{"formula": "cubic CsTaF6", "sg": "Fm-3m", "xc": "hybrid DFT (HSE06)", "unit cell volume (32 atoms) [Å³]": 965.8}